First-principles data

Task: estimate the r2SCAN with spin–orbit coupling result for AgAsSeO6 [P312] (remark: The undoped crystal's own electrons and holes change the coefficient by 10 μV/K or more up to 10¹⁸ per cm³ at 600 K and up to 10¹⁹ at 900 K, and the second set's often at heavier doping and lower temperature too. Those values, of which some even have their sign reversed, hang on the gap, and on giving electrons and holes the same relaxation time. r2SCAN usually makes a gap too narrow. HSE06 gives these bands a gap of 1.97 eV).
Answer: intrinsic conductivity per unit relaxation time (σ/τ) at T = 600 K 0.013 ×10¹⁸ per Ω m s and intrinsic conductivity per unit relaxation time (σ/τ) at T = 900 K 0.22 ×10¹⁸ per Ω m s

Q: What does rVV10 give for GeSbSe3 [R-3] (+1% uniaxial deformation along [1-100])?
A: The energy difference ΔE with respect to the unstrained lattice is 0.447 meV per atom and the uniaxial stress (tension positive) is 0.514 GPa.